Calculated properties

When Y2NiRh4B4 in Fmmm is calculated with DFT-r2SCAN, the net magnetic moment per f.u. is 0.00 μB. When AlNa3P2 in Ibam is calculated with DFT-r2SCAN, the net magnetic moment per f.u. is 0.00 μB. We ran DFT-r2SCAN on Co3Ni in P4/nmm and found that its net magnetic moment per f.u. is 6.27 μB. We ran HSEsol on Se4SrY2 in C2/m and found that its net magnetic moment per f.u. is 0.00 μB. When Al3Rh4 in R-3 is calculated with DFT-r2SCAN (remark: the magnetic order is undecided), the net magnetic moment per f.u. is 0.39 μB. When CrF6Mn in R-3 is calculated with r²SCAN+rVV10 (remark: other calculations of this phase find no net moment), the net magnetic moment per f.u. is 1.00 μB. When Cs2RuClBr5 in I4mm is calculated with DFT-r2SCAN (remark: other calculations of this phase find no net moment), the net magnetic moment per f.u. is 2.00 μB. We ran HSE06+D3 on AsGeSe in Pnna and found that its net magnetic moment per f.u. is 0.00 μB. When Co2NbTe6 in P63/mcm is calculated with r²SCAN+rVV10, the net magnetic moment per f.u. is 0.00 μB. We ran DFT-PBEsol on Nb4Te8Ti in P63/mmc (remark: the magnetic order is undecided) and found that its net magnetic moment per f.u. is 0.17 μB. When Mn2Pd5Sb in I4/mmm is calculated with DFT-PBEsol (remark: not the ground state), the net magnetic moment per f.u. is 8.52 μB. When CsS2Sb in C2/c is calculated with r²SCAN+rVV10, the net magnetic moment per f.u. is 0.00 μB. We ran LDA (VWN) on Fe3Co in Cmmm and found that its net magnetic moment per f.u. is 8.1 μB. When LuIr3Be2 in P6/mmm is calculated with DFT-r2SCAN, the net magnetic moment per f.u. is 0.00 μB. We ran r²SCAN+rVV10 on EuGeHgSe4 in Ama2 and found that its net magnetic moment per f.u. is 0.00 μB. When Ca2IrRh3 in R-3m is calculated with DFT-r2SCAN, the net magnetic moment per f.u. is 0.73 μB. We ran r²SCAN+U+rVV10 on Ba4FeCrO4(CO3)2 in P1 and found that its net magnetic moment per f.u. is 0.00 μB. When Cu2Ni2SeTe5 in Pmmn is calculated with DFT-r2SCAN, the net magnetic moment per f.u. is 0.00 μB. We ran DFT-r2SCAN on LiMoO2 in P21/m and found that its net magnetic moment per f.u. is 0.00 μB. When Li4Se4Ti in I-42m is calculated with r²SCANh, the net magnetic moment per f.u. is 0.00 μB. We ran DFT-r2SCAN on Co4La3Ni11 in Cmmm and found that its net magnetic moment per f.u. is 10.36 μB. When CuLa2O5Y in Cm is calculated with DFT-r2SCAN, the net magnetic moment per f.u. is 0.00 μB. When LaPrAg2O5 in Cm is calculated with DFT-HSE06 (remark: another spin order may be lower), the net magnetic moment per f.u. is 1.50 μB. We ran DFT-r2SCAN on TiN in Pm-3m and found that its net magnetic moment per f.u. is 0.3 μB. When Lu2O2Te in P-3m1 is calculated with DFT-r2SCAN, the net magnetic moment per f.u. is 0.00 μB. We ran DFT-r2SCAN on BaGa2Pd2 in C2/c and found that its net magnetic moment per f.u. is 0.00 μB. When BrCrS in Pmmn is calculated with WC, the net magnetic moment per f.u. is 3.0 μB. We ran MS2 on AlIrTiW in F-43m (remark: another spin order may be lower) and found that its net magnetic moment per f.u. is 1.39 μB. We ran DFT-PBEsol on FePb2SeTe2 in C2/m and found that its net magnetic moment per f.u. is 0.01 μB. We ran PBE0 on C2KLuO6 in C2/c and found that its net magnetic moment per f.u. is 0.00 μB. When Mg2Ti6Zn in I4/mmm is calculated with DFT (LDA), the net magnetic moment per f.u. is 0.00 μB. When AmB4Fe3O12 in C2 is calculated with r²SCAN+U, the net magnetic moment per f.u. is 0.00 μB.